{"compound": "Ba₃O₉W₂", "space_group": "R3̄c", "system": "ion: Cu, by: interstitial, directions: 1", "method": "r2SCAN (on a learned potential's structures, which DFT didn't relax again where its forces were small, with any size correction from that potential's own relaxations)", "Em (Cu_i, lowest-barrier path) [eV]": 0.74}